Calculated properties

With r2SCAN+rVV10, we obtain for Cs2SiSe4 [C2/m, no. 12] an rms vibrational amplitude of Cs in the a direction at 298 K of 0.162 angstrom, an rms displacement u_rms of Cs along [010] at T = 298 K of 0.175 angstrom, a u_rms of Cs along c at 298 K of 0.154 angstrom, an rms vibrational amplitude of Si in the a direction at 298 K of 0.128 angstrom, an rms displacement u_rms of Si along [010] at T = 298 K of 0.145 angstrom and a u_rms of Si along c at 298 K of 0.130 angstrom.